{"formula": "PrTeBr", "sg": "#129", "xc": "PET-OMat, quasi-harmonic to first order (on a structure that the potential relaxed and DFT didn't)", "orientationally averaged coefficient of linear thermal expansion α at 300 K from a machine-learned interatomic potential [×10⁻⁶ K⁻¹]": 17.5, "linear thermal expansion coefficient along the a axis at 300 K from a machine-learning potential [×10⁻⁶ K⁻¹]": 18.4, "linear thermal expansion coefficient along the b axis at 300 K from a machine-learned potential [×10⁻⁶ K⁻¹]": 18.4, "α_c (300 K, MLIP) [×10⁻⁶ K⁻¹]": 15.7}
{"formula": "PbTmSr", "sg": "#139", "xc": "PET-OMat, quasi-harmonic to first order (on a structure that the potential relaxed and DFT didn't)", "orientationally averaged coefficient of linear thermal expansion α at 300 K from a machine-learned interatomic potential [×10⁻⁶ K⁻¹]": 16.5, "linear thermal expansion coefficient along the a axis at 300 K from a machine-learning potential [×10⁻⁶ K⁻¹]": 9.5, "linear thermal expansion coefficient along the b axis at 300 K from a machine-learned potential [×10⁻⁶ K⁻¹]": 9.5, "α_c (300 K, MLIP) [×10⁻⁶ K⁻¹]": 30.5}
{"formula": "Li4UO5", "sg": "I4/m", "xc": "PET-OMat, quasi-harmonic to first order, on a structure that the potential relaxed and DFT didn't", "orientationally averaged coefficient of linear thermal expansion α at 300 K from a machine-learned interatomic potential [×10⁻⁶ K⁻¹]": 24.4, "linear thermal expansion coefficient along the a axis at 300 K from a machine-learning potential [×10⁻⁶ K⁻¹]": 32.3, "linear thermal expansion coefficient along the b axis at 300 K from a machine-learned potential [×10⁻⁶ K⁻¹]": 32.3, "α_c (300 K, MLIP) [×10⁻⁶ K⁻¹]": 8.5}
{"formula": "PtLi4H2F2", "sg": "#139", "xc": "PET-OMAD, quasi-harmonic to first order (on a structure that the potential relaxed and DFT didn't)", "orientationally averaged coefficient of linear thermal expansion α at 300 K from a machine-learned interatomic potential [×10⁻⁶ K⁻¹]": 50.2, "linear thermal expansion coefficient along the a axis at 300 K from a machine-learning potential [×10⁻⁶ K⁻¹]": 50.4, "linear thermal expansion coefficient along the b axis at 300 K from a machine-learned potential [×10⁻⁶ K⁻¹]": 50.4, "α_c (300 K, MLIP) [×10⁻⁶ K⁻¹]": 49.7}
{"formula": "CrLaF6", "sg": "#148", "xc": "a learned potential, quasi-harmonic to first order, on a structure that the potential relaxed and DFT didn't", "orientationally averaged coefficient of linear thermal expansion α at 300 K from a machine-learned interatomic potential [×10⁻⁶ K⁻¹]": 21.1, "thermodynamic Grüneisen parameter at 300 K computed with a machine-learned interatomic potential": 1.95, "thermal pressure coefficient at 300 K from a machine-learning potential [MPa/K]": 5.70, "linear thermal expansion coefficient along the a axis at 300 K from a machine-learning potential [×10⁻⁶ K⁻¹]": 22.4, "linear thermal expansion coefficient along the b axis at 300 K from a machine-learned potential [×10⁻⁶ K⁻¹]": 22.4, "α_c (300 K, MLIP) [×10⁻⁶ K⁻¹]": 18.4}
{"formula": "La4Bi3", "sg": "I-43d", "xc": "a learned potential, quasi-harmonic to first order, on a structure that the potential relaxed and DFT didn't", "orientationally averaged coefficient of linear thermal expansion α at 300 K from a machine-learned interatomic potential [×10⁻⁶ K⁻¹]": 11.1, "linear thermal expansivity α averaged over 300–1000 K with a machine-learned force field [×10⁻⁶ K⁻¹]": 11.2, "thermodynamic Grüneisen parameter at 300 K computed with a machine-learned interatomic potential": 1.57, "thermal pressure coefficient at 300 K from a machine-learning potential [MPa/K]": 1.92, "linear thermal expansion coefficient along the a axis at 300 K from a machine-learning potential [×10⁻⁶ K⁻¹]": 11.1, "linear thermal expansion coefficient along the b axis at 300 K from a machine-learned potential [×10⁻⁶ K⁻¹]": 11.1}
{"formula": "PtCaLi", "sg": "#189", "xc": "PET-OMAD, quasi-harmonic to first order (on a structure that the potential relaxed and DFT didn't)", "orientationally averaged coefficient of linear thermal expansion α at 300 K from a machine-learned interatomic potential [×10⁻⁶ K⁻¹]": 14.8, "thermodynamic Grüneisen parameter at 300 K computed with a machine-learned interatomic potential": 1.25, "linear thermal expansion coefficient along the a axis at 300 K from a machine-learning potential [×10⁻⁶ K⁻¹]": 27.6, "linear thermal expansion coefficient along the b axis at 300 K from a machine-learned potential [×10⁻⁶ K⁻¹]": 27.6, "α_c (300 K, MLIP) [×10⁻⁶ K⁻¹]": -10.9}
{"formula": "Sc2W3Si4", "sg": "P21/c", "xc": "a learned potential, quasi-harmonic to first order, on a structure that the potential relaxed and DFT didn't", "orientationally averaged coefficient of linear thermal expansion α at 300 K from a machine-learned interatomic potential [×10⁻⁶ K⁻¹]": 6.4, "linear thermal expansivity α averaged over 300–1000 K with a machine-learned force field [×10⁻⁶ K⁻¹]": 7.1, "thermodynamic Grüneisen parameter at 300 K computed with a machine-learned interatomic potential": 1.57, "thermal pressure coefficient at 300 K from a machine-learning potential [MPa/K]": 3.64}
{"formula": "CuLiK2F6", "sg": "#225", "xc": "a learned potential, quasi-harmonic to first order, on a structure that the potential relaxed and DFT didn't", "orientationally averaged coefficient of linear thermal expansion α at 300 K from a machine-learned interatomic potential [×10⁻⁶ K⁻¹]": 30.7, "thermodynamic Grüneisen parameter at 300 K computed with a machine-learned interatomic potential": 1.74, "thermal pressure coefficient at 300 K from a machine-learning potential [MPa/K]": 5.06, "linear thermal expansion coefficient along the a axis at 300 K from a machine-learning potential [×10⁻⁶ K⁻¹]": 30.7, "linear thermal expansion coefficient along the b axis at 300 K from a machine-learned potential [×10⁻⁶ K⁻¹]": 30.7, "α_c (300 K, MLIP) [×10⁻⁶ K⁻¹]": 30.7}
{"formula": "LaRu2Si2", "sg": "I4/mmm", "xc": "a learned potential, quasi-harmonic to first order, on a structure that the potential relaxed and DFT didn't", "orientationally averaged coefficient of linear thermal expansion α at 300 K from a machine-learned interatomic potential [×10⁻⁶ K⁻¹]": 6.9, "linear thermal expansivity α averaged over 300–1000 K with a machine-learned force field [×10⁻⁶ K⁻¹]": 7.4, "thermodynamic Grüneisen parameter at 300 K computed with a machine-learned interatomic potential": 1.30, "thermal pressure coefficient at 300 K from a machine-learning potential [MPa/K]": 2.71, "linear thermal expansion coefficient along the a axis at 300 K from a machine-learning potential [×10⁻⁶ K⁻¹]": 4.2, "linear thermal expansion coefficient along the b axis at 300 K from a machine-learned potential [×10⁻⁶ K⁻¹]": 4.2}
{"formula": "Zn2CuIr5B2", "sg": "#127", "xc": "a learned potential, quasi-harmonic to first order, on a structure that the potential relaxed and DFT didn't", "orientationally averaged coefficient of linear thermal expansion α at 300 K from a machine-learned interatomic potential [×10⁻⁶ K⁻¹]": 9.5, "linear thermal expansivity α averaged over 300–1000 K with a machine-learned force field [×10⁻⁶ K⁻¹]": 10.1, "thermodynamic Grüneisen parameter at 300 K computed with a machine-learned interatomic potential": 2.40, "thermal pressure coefficient at 300 K from a machine-learning potential [MPa/K]": 7.11, "linear thermal expansion coefficient along the a axis at 300 K from a machine-learning potential [×10⁻⁶ K⁻¹]": 11.4, "linear thermal expansion coefficient along the b axis at 300 K from a machine-learned potential [×10⁻⁶ K⁻¹]": 11.4}
{"formula": "Hf6N", "sg": "R-3", "xc": "PET-OMAD, quasi-harmonic to first order (on a structure that the potential relaxed and DFT didn't)", "orientationally averaged coefficient of linear thermal expansion α at 300 K from a machine-learned interatomic potential [×10⁻⁶ K⁻¹]": 6.8, "linear thermal expansivity α averaged over 300–1000 K with a machine-learned force field [×10⁻⁶ K⁻¹]": 7.2, "thermodynamic Grüneisen parameter at 300 K computed with a machine-learned interatomic potential": 1.19, "linear thermal expansion coefficient along the a axis at 300 K from a machine-learning potential [×10⁻⁶ K⁻¹]": 5.6, "linear thermal expansion coefficient along the b axis at 300 K from a machine-learned potential [×10⁻⁶ K⁻¹]": 5.6, "α_c (300 K, MLIP) [×10⁻⁶ K⁻¹]": 9.2}
{"formula": "CaAuTl", "sg": "P-62m", "xc": "PET-OMAD, quasi-harmonic to first order, on a structure that the potential relaxed and DFT didn't", "orientationally averaged coefficient of linear thermal expansion α at 300 K from a machine-learned interatomic potential [×10⁻⁶ K⁻¹]": 22.2, "linear thermal expansion coefficient along the a axis at 300 K from a machine-learning potential [×10⁻⁶ K⁻¹]": 17.5, "linear thermal expansion coefficient along the b axis at 300 K from a machine-learned potential [×10⁻⁶ K⁻¹]": 17.5, "α_c (300 K, MLIP) [×10⁻⁶ K⁻¹]": 31.7}
{"formula": "CoZrC2", "sg": "#38", "xc": "a learned potential, quasi-harmonic to first order, on a structure that the potential relaxed and DFT didn't", "orientationally averaged coefficient of linear thermal expansion α at 300 K from a machine-learned interatomic potential [×10⁻⁶ K⁻¹]": 6.7, "linear thermal expansivity α averaged over 300–1000 K with a machine-learned force field [×10⁻⁶ K⁻¹]": 7.9, "thermodynamic Grüneisen parameter at 300 K computed with a machine-learned interatomic potential": 1.54, "thermal pressure coefficient at 300 K from a machine-learning potential [MPa/K]": 4.41, "linear thermal expansion coefficient along the a axis at 300 K from a machine-learning potential [×10⁻⁶ K⁻¹]": 12.5, "linear thermal expansion coefficient along the b axis at 300 K from a machine-learned potential [×10⁻⁶ K⁻¹]": 0.6}
{"formula": "HgLi4P2", "sg": "#160", "xc": "a learned potential, quasi-harmonic to first order, on a structure that the potential relaxed and DFT didn't", "orientationally averaged coefficient of linear thermal expansion α at 300 K from a machine-learned interatomic potential [×10⁻⁶ K⁻¹]": 26.8, "thermodynamic Grüneisen parameter at 300 K computed with a machine-learned interatomic potential": 1.73, "thermal pressure coefficient at 300 K from a machine-learning potential [MPa/K]": 4.05, "linear thermal expansion coefficient along the a axis at 300 K from a machine-learning potential [×10⁻⁶ K⁻¹]": 26.8, "linear thermal expansion coefficient along the b axis at 300 K from a machine-learned potential [×10⁻⁶ K⁻¹]": 26.8, "α_c (300 K, MLIP) [×10⁻⁶ K⁻¹]": 26.7}
{"formula": "Pb3NiZr5", "sg": "#193", "xc": "a learned potential, quasi-harmonic to first order, on a structure that the potential relaxed and DFT didn't", "orientationally averaged coefficient of linear thermal expansion α at 300 K from a machine-learned interatomic potential [×10⁻⁶ K⁻¹]": 10.4, "linear thermal expansivity α averaged over 300–1000 K with a machine-learned force field [×10⁻⁶ K⁻¹]": 10.7, "thermodynamic Grüneisen parameter at 300 K computed with a machine-learned interatomic potential": 1.88, "thermal pressure coefficient at 300 K from a machine-learning potential [MPa/K]": 3.55, "linear thermal expansion coefficient along the a axis at 300 K from a machine-learning potential [×10⁻⁶ K⁻¹]": 6.7, "linear thermal expansion coefficient along the b axis at 300 K from a machine-learned potential [×10⁻⁶ K⁻¹]": 6.7}
{"formula": "BeNi3Mg2", "sg": "#166", "xc": "a learned potential, quasi-harmonic to first order, on a structure that the potential relaxed and DFT didn't", "orientationally averaged coefficient of linear thermal expansion α at 300 K from a machine-learned interatomic potential [×10⁻⁶ K⁻¹]": 13.3, "linear thermal expansivity α averaged over 300–1000 K with a machine-learned force field [×10⁻⁶ K⁻¹]": 14.5, "thermodynamic Grüneisen parameter at 300 K computed with a machine-learned interatomic potential": 1.51, "thermal pressure coefficient at 300 K from a machine-learning potential [MPa/K]": 4.44, "linear thermal expansion coefficient along the a axis at 300 K from a machine-learning potential [×10⁻⁶ K⁻¹]": 13.3, "linear thermal expansion coefficient along the b axis at 300 K from a machine-learned potential [×10⁻⁶ K⁻¹]": 13.3}
{"formula": "Ga22Pt4Ir7Li11", "sg": "#12", "xc": "a learned potential, quasi-harmonic to first order, on a structure that the potential relaxed and DFT didn't", "orientationally averaged coefficient of linear thermal expansion α at 300 K from a machine-learned interatomic potential [×10⁻⁶ K⁻¹]": 13.6, "linear thermal expansivity α averaged over 300–1000 K with a machine-learned force field [×10⁻⁶ K⁻¹]": 14.4, "thermodynamic Grüneisen parameter at 300 K computed with a machine-learned interatomic potential": 1.92, "thermal pressure coefficient at 300 K from a machine-learning potential [MPa/K]": 5.24}
{"formula": "YK3B2O6", "sg": "#60", "xc": "a learned potential, quasi-harmonic to first order, on a structure that the potential relaxed and DFT didn't", "orientationally averaged coefficient of linear thermal expansion α at 300 K from a machine-learned interatomic potential [×10⁻⁶ K⁻¹]": 5.4, "linear thermal expansivity α averaged over 300–1000 K with a machine-learned force field [×10⁻⁶ K⁻¹]": 6.6, "thermodynamic Grüneisen parameter at 300 K computed with a machine-learned interatomic potential": 0.52, "thermal pressure coefficient at 300 K from a machine-learning potential [MPa/K]": 1.05, "linear thermal expansion coefficient along the a axis at 300 K from a machine-learning potential [×10⁻⁶ K⁻¹]": 17.1, "linear thermal expansion coefficient along the b axis at 300 K from a machine-learned potential [×10⁻⁶ K⁻¹]": 1.3}
{"formula": "Ni9ZrMg2B6", "sg": "#21", "xc": "a learned potential, quasi-harmonic to first order, on a structure that the potential relaxed and DFT didn't", "orientationally averaged coefficient of linear thermal expansion α at 300 K from a machine-learned interatomic potential [×10⁻⁶ K⁻¹]": 9.4, "linear thermal expansivity α averaged over 300–1000 K with a machine-learned force field [×10⁻⁶ K⁻¹]": 10.9, "thermodynamic Grüneisen parameter at 300 K computed with a machine-learned interatomic potential": 1.72, "thermal pressure coefficient at 300 K from a machine-learning potential [MPa/K]": 5.73, "linear thermal expansion coefficient along the a axis at 300 K from a machine-learning potential [×10⁻⁶ K⁻¹]": 9.5, "linear thermal expansion coefficient along the b axis at 300 K from a machine-learned potential [×10⁻⁶ K⁻¹]": 9.2}
{"formula": "MgNd3O", "sg": "#221", "xc": "PET-OMat, quasi-harmonic to first order, on a structure that the potential relaxed and DFT didn't", "orientationally averaged coefficient of linear thermal expansion α at 300 K from a machine-learned interatomic potential [×10⁻⁶ K⁻¹]": 12.3, "linear thermal expansivity α averaged over 300–1000 K with a machine-learned force field [×10⁻⁶ K⁻¹]": 13.0, "thermodynamic Grüneisen parameter at 300 K computed with a machine-learned interatomic potential": 1.38, "thermal pressure coefficient at 300 K from a machine-learning potential [MPa/K]": 2.12, "linear thermal expansion coefficient along the a axis at 300 K from a machine-learning potential [×10⁻⁶ K⁻¹]": 12.3, "linear thermal expansion coefficient along the b axis at 300 K from a machine-learned potential [×10⁻⁶ K⁻¹]": 12.3}
{"formula": "Bi2NiSe", "sg": "#166", "xc": "a learned potential, quasi-harmonic to first order, on a structure that the potential relaxed and DFT didn't", "orientationally averaged coefficient of linear thermal expansion α at 300 K from a machine-learned interatomic potential [×10⁻⁶ K⁻¹]": 14.8, "thermodynamic Grüneisen parameter at 300 K computed with a machine-learned interatomic potential": 1.53, "thermal pressure coefficient at 300 K from a machine-learning potential [MPa/K]": 2.58, "linear thermal expansion coefficient along the a axis at 300 K from a machine-learning potential [×10⁻⁶ K⁻¹]": 13.2, "linear thermal expansion coefficient along the b axis at 300 K from a machine-learned potential [×10⁻⁶ K⁻¹]": 13.2, "α_c (300 K, MLIP) [×10⁻⁶ K⁻¹]": 17.9}
{"formula": "Dy2Cu2As", "sg": "P63/mmc", "xc": "PET-OMat, quasi-harmonic to first order, on a structure that the potential relaxed and DFT didn't", "orientationally averaged coefficient of linear thermal expansion α at 300 K from a machine-learned interatomic potential [×10⁻⁶ K⁻¹]": 6.5, "thermodynamic Grüneisen parameter at 300 K computed with a machine-learned interatomic potential": 0.82, "thermal pressure coefficient at 300 K from a machine-learning potential [MPa/K]": 1.56, "linear thermal expansion coefficient along the a axis at 300 K from a machine-learning potential [×10⁻⁶ K⁻¹]": 24.2, "linear thermal expansion coefficient along the b axis at 300 K from a machine-learned potential [×10⁻⁶ K⁻¹]": 24.2, "α_c (300 K, MLIP) [×10⁻⁶ K⁻¹]": -28.7}
{"formula": "Cu2BaO2", "sg": "#141", "xc": "PET-OMAD, quasi-harmonic to first order (on a structure that the potential relaxed and DFT didn't)", "orientationally averaged coefficient of linear thermal expansion α at 300 K from a machine-learned interatomic potential [×10⁻⁶ K⁻¹]": 10.7, "thermodynamic Grüneisen parameter at 300 K computed with a machine-learned interatomic potential": 1.01, "linear thermal expansion coefficient along the a axis at 300 K from a machine-learning potential [×10⁻⁶ K⁻¹]": -1.6, "linear thermal expansion coefficient along the b axis at 300 K from a machine-learned potential [×10⁻⁶ K⁻¹]": -1.6, "α_c (300 K, MLIP) [×10⁻⁶ K⁻¹]": 35.2}
{"formula": "CuIr4Mg2SiB2", "sg": "#127", "xc": "a learned potential, quasi-harmonic to first order, on a structure that the potential relaxed and DFT didn't", "orientationally averaged coefficient of linear thermal expansion α at 300 K from a machine-learned interatomic potential [×10⁻⁶ K⁻¹]": 9.1, "linear thermal expansivity α averaged over 300–1000 K with a machine-learned force field [×10⁻⁶ K⁻¹]": 10.0, "thermodynamic Grüneisen parameter at 300 K computed with a machine-learned interatomic potential": 2.07, "thermal pressure coefficient at 300 K from a machine-learning potential [MPa/K]": 5.99, "linear thermal expansion coefficient along the a axis at 300 K from a machine-learning potential [×10⁻⁶ K⁻¹]": 9.3, "linear thermal expansion coefficient along the b axis at 300 K from a machine-learned potential [×10⁻⁶ K⁻¹]": 9.3}
{"formula": "Ir3Zr5B", "sg": "#193", "xc": "a learned potential, quasi-harmonic to first order, on a structure that the potential relaxed and DFT didn't", "orientationally averaged coefficient of linear thermal expansion α at 300 K from a machine-learned interatomic potential [×10⁻⁶ K⁻¹]": 8.3, "linear thermal expansivity α averaged over 300–1000 K with a machine-learned force field [×10⁻⁶ K⁻¹]": 8.7, "thermodynamic Grüneisen parameter at 300 K computed with a machine-learned interatomic potential": 2.00, "thermal pressure coefficient at 300 K from a machine-learning potential [MPa/K]": 4.41, "linear thermal expansion coefficient along the a axis at 300 K from a machine-learning potential [×10⁻⁶ K⁻¹]": 4.5, "linear thermal expansion coefficient along the b axis at 300 K from a machine-learned potential [×10⁻⁶ K⁻¹]": 4.5}
{"formula": "CdHg3Zr5", "sg": "#107", "xc": "a learned potential, quasi-harmonic to first order, on a structure that the potential relaxed and DFT didn't", "orientationally averaged coefficient of linear thermal expansion α at 300 K from a machine-learned interatomic potential [×10⁻⁶ K⁻¹]": 10.6, "linear thermal expansivity α averaged over 300–1000 K with a machine-learned force field [×10⁻⁶ K⁻¹]": 10.8, "thermodynamic Grüneisen parameter at 300 K computed with a machine-learned interatomic potential": 1.76, "thermal pressure coefficient at 300 K from a machine-learning potential [MPa/K]": 3.35, "linear thermal expansion coefficient along the a axis at 300 K from a machine-learning potential [×10⁻⁶ K⁻¹]": 14.5, "linear thermal expansion coefficient along the b axis at 300 K from a machine-learned potential [×10⁻⁶ K⁻¹]": 14.5}
{"formula": "Ga3Pd5", "sg": "#65", "xc": "a learned potential, quasi-harmonic to first order, on a structure that the potential relaxed and DFT didn't", "orientationally averaged coefficient of linear thermal expansion α at 300 K from a machine-learned interatomic potential [×10⁻⁶ K⁻¹]": 14.3, "thermodynamic Grüneisen parameter at 300 K computed with a machine-learned interatomic potential": 2.63, "thermal pressure coefficient at 300 K from a machine-learning potential [MPa/K]": 7.26, "linear thermal expansion coefficient along the a axis at 300 K from a machine-learning potential [×10⁻⁶ K⁻¹]": 21.0, "linear thermal expansion coefficient along the b axis at 300 K from a machine-learned potential [×10⁻⁶ K⁻¹]": 6.1, "α_c (300 K, MLIP) [×10⁻⁶ K⁻¹]": 15.9}
{"formula": "Pd3La2Ge4", "sg": "#63", "xc": "a learned potential, quasi-harmonic to first order, on a structure that the potential relaxed and DFT didn't", "orientationally averaged coefficient of linear thermal expansion α at 300 K from a machine-learned interatomic potential [×10⁻⁶ K⁻¹]": 11.8, "linear thermal expansivity α averaged over 300–1000 K with a machine-learned force field [×10⁻⁶ K⁻¹]": 12.2, "thermodynamic Grüneisen parameter at 300 K computed with a machine-learned interatomic potential": 1.96, "thermal pressure coefficient at 300 K from a machine-learning potential [MPa/K]": 3.94, "linear thermal expansion coefficient along the a axis at 300 K from a machine-learning potential [×10⁻⁶ K⁻¹]": 14.4, "linear thermal expansion coefficient along the b axis at 300 K from a machine-learned potential [×10⁻⁶ K⁻¹]": 8.6}
{"formula": "Ga8Ir4Ru4La", "sg": "#139", "xc": "a learned potential, quasi-harmonic to first order, on a structure that the potential relaxed and DFT didn't", "orientationally averaged coefficient of linear thermal expansion α at 300 K from a machine-learned interatomic potential [×10⁻⁶ K⁻¹]": 9.6, "linear thermal expansivity α averaged over 300–1000 K with a machine-learned force field [×10⁻⁶ K⁻¹]": 9.9, "thermodynamic Grüneisen parameter at 300 K computed with a machine-learned interatomic potential": 2.10, "thermal pressure coefficient at 300 K from a machine-learning potential [MPa/K]": 5.44, "linear thermal expansion coefficient along the a axis at 300 K from a machine-learning potential [×10⁻⁶ K⁻¹]": 9.0, "linear thermal expansion coefficient along the b axis at 300 K from a machine-learned potential [×10⁻⁶ K⁻¹]": 9.0}